formula, symmetry, case, method, remark, result, measured
VAu₃(1 0 0) surface, P4/nmm, 7.8 Å thick, r2SCAN+SOC, -, workfunction 4.70 eV, -
TbAuGe, P6₃mc, -, r²SCAN, -, cell volume per atom 20.9 Å^3/atom, -
Y3FeO6, Cmc21, at 600 K, r2SCAN+U, -, cubic-to-harmonic force ratio in percent at classical thermal displacements 22; percentage share of four-phonon interactions in the scattering of heat-conducting phonons 10; percentage contribution of tunneling to thermal conductivity 23, -
Ti₅In₃, P6₃/mcm, -, SevenNet-0 (machine-learned potential), without LO-TO splitting, top zone-centre optical mode 250 cm-1, -
RbKZnGe, Amm2, "Ba substitutional on K (Ba_{K}), 1 out of 8", r2SCAN+rVV10, doubtful, net spin magnetic moment per cell 0.000 Bohr magnetons; maximum spin magnetic moment on a single atom 0.000 Bohr magnetons, -
DyPSeS₃, P1̄, -, r2SCAN+rVV10 shifted to the HSE06 gap, -, "n (λ = 589 nm, E at 23° to c) 2.35; index of refraction at 589 nm along a principal axis tilted 32° from b 2.50; n (λ = 589 nm, E at 18° to a) 2.56", -
La3GeSe2, Immm, "neutral La vacancy (site 2 of 2), 30-atom cell, from the pure elements", GGA-PBEsol, -, ΔE_f 3.91 eV, -
tetragonal LaOCl, P4/nmm, at 600 K, r²SCAN, -, wavenumber below which modes carry 50% of the heat in a polycrystal with 100 nm grains 87 cm-1; wavenumber below which modes carry 90% of the heat in a polycrystal with 100 nm grains 363 cm-1, -
Y₃Ir₂Au, P4/mmm, -, r²SCAN, -, density of states at the Fermi level with spin-orbit coupling 0.44 per eV per atom, -
BaZr3O4F6, Fm-3m, -, r²SCAN, -, optical permittivity ε_opt 3.54; ionic part of the relative permittivity 12.2; refractive index (RI) 1.88; n_max − n_min 0.000; electronic zero-frequency reflectivity R(0) 0.094; α_el 18.4 Å³ per formula unit, -
La₃MgAlS₇, P6₃, "Be substitutional on Al (Be_{Al}), in the growth environment that most promotes this defect", r2SCAN with HSE06 band edges, -, formation energy at the VBM for charge state +1 0.68 eV; formation energy at the VBM for charge state -1 1.94 eV, -
antifluorite Na₂S, -, "Cu interstitial defect (Cuᵢ), in the growth environment that most promotes this defect", r2SCAN with HSE06 band edges, -, E_form (E_F at midgap) 1.53 eV, -
La₂TiPt₄Si₃, P4̄m2, -, r²SCAN, -, Ti quadrupolar coupling magnitude 15.8 MHz; highest Ti NQR frequency 3.38 MHz, -
Sr₂CaGa, I4̄, -, r²SCAN, -, N(E_F) 0.51 per eV per atom, -
BaCaRh2Si2, P4mm, -, r2SCAN+rVV10, -, magnetic moment 0.06 Bohr magnetons per atom, -
ZnSe(110) [F4̄3m] covered by PtSi(101) [Pnma], -, -, r2SCAN+rVV10, this method failed a lab check: work of separation, work of separation 1.02 J/m², -
clinopyroxene NaFeGe₂O₆(0 0 1) surface, -, 7.9 Å thick, GGA-PBEsol, not the ground state, maximum spin magnetic moment on a single atom 3.714 Bohr magnetons, -
Mg₂FeWO₆, P1, -, r2SCAN+U, -, hull distance 30 meV per atom; D_calc 5.96 g cm⁻³, -
NdHg(100) [Pm3̄m] contact to ZnSe(100) [F4̄3m], -, -, r2SCAN+rVV10 with HSE06 band edges, this method failed a lab check: a barrier's change between two metals on one substrate; 4f levels left out, Φ_Bn 0.28 eV; Φ_Bp 2.06 eV, -
Sr₂US₄, Pbam, -, r2SCAN+rVV10, -, 300 K effective density of valence-band states N_V 2.6e+20 per cm³; VB1–VB2 splitting in the spin channel of the VBM 0.00 eV; energy separation between the spin-up and spin-down valence-band maxima 1.57 eV, -
Ni₅Pt₁₀CuZn₃Al, Pm, -, r²SCAN, -, largest atom-resolved magnetic moment 0.90 Bohr magnetons; magnetic polarization J 0.26 T; modulus of the electron spin polarization P(E_F) 41 %; ferromagnetic stabilization energy relative to the lowest competing magnetic order 5 meV per magnetic atom, -
MgGa2O4, P4122, Ga on Mg's site, HSE, further charges may be stable, (0/+1) thermodynamic transition level above the valence band edge 4.71 eV; (0/+1) thermodynamic transition level below the conduction band edge 0.04 eV, -
LaAuZn2Ga, Imm2, -, GGA-PBEsol, -, frequency of the lowest Γ-point optical mode (negative values denote imaginary frequencies) 25.88 cm-1, -
C₁₂H₈MnN₄S₂, C2/c, -, r2SCAN+rVV10, -, shear modulus μ 6.7 GPa; tensile modulus 17.3 GPa; Poisson's coefficient ν 0.29; D_calc 1.73 g cm⁻³; K 11.8 GPa; A^U 2.2, -
CaAcMg2, Fm-3m, -, r²SCAN, -, cell volume per atom 33.6 Å^3/atom, -
rhombohedral B₄C, -, -, PBE+D3, -, modulus of elasticity in shear (isotropic) 178 GPa; orientation-averaged Young's modulus 426 GPa; ν_iso 0.194; single-crystal elastic constant C11 509 GPa; single-crystal elastic constant C12 121 GPa; single-crystal elastic constant C13 74.6 GPa, "shear modulus 188 GPa (ceramic, hot pressed, 21.7 wt% C), Young's modulus 450 GPa, Poisson's ratio 0.207 (B4C type)"
C4H6MnO6, P212121, -, r2SCAN+U+rVV10, -, C11 69.8 GPa; C12 29.3 GPa; C13 22.7 GPa; C22 50.2 GPa; C23 26.5 GPa; C33 33.5 GPa, -
La₃ScO₆, R3̄, -, r²SCAN, -, vibrational Helmholtz energy A_vib at 50 K 51 meV per atom; vibrational Helmholtz energy A_vib at 100 K 50 meV per atom; vibrational Helmholtz energy A_vib at 200 K 38 meV per atom; vibrational Helmholtz energy A_vib at 298 K 18 meV per atom; vibrational Helmholtz energy A_vib at 600 K -82 meV per atom; vibrational Helmholtz energy A_vib at 1000 K -273 meV per atom, -
Zr₅C₄, R3̄m, "neutral Zr vacancy (V_{Zr}), Zr-rich growth conditions, 6c site at fractional coordinates (0, 0, 0.2)", r²SCAN, -, ΔE_f 3.85 eV, -
SnI₂(2 0 1) surface, C2/m, "outermost layer I, subsurface I and Sn", r2SCAN+rVV10, -, change in distance of the outermost I atoms from the slab midplane on relaxation -0.07 angstrom, -
LaZn₂Ga₂, I4/mmm, -, r²SCAN, -, D_calc 6.97 g cm⁻³; E_compound − E_competing phases -25 meV per atom; E_coh per atom 3.10 eV/atom; N(E_F) 0.27 per eV per atom, -
Ga₄As₃N, P4̄3m, -, r2SCAN + SOC, "The undoped crystal's own electrons and holes change the coefficient by 10 μV/K or more up to 10²¹ per cm³ at 300 K, up to 10²¹ at 600 K and up to 10²¹ at 900 K, and the second set's often at heavier doping and lower temperature too. Those values hang on the overlap, and on giving electrons and holes the same relaxation time. r2SCAN can close a real gap. HSE06 gives these bands no gap", undoped Seebeck coefficient at room temperature 11 μV K⁻¹; undoped Seebeck coefficient at 600 K 23 μV K⁻¹; undoped Seebeck coefficient at 900 K 30 μV K⁻¹, -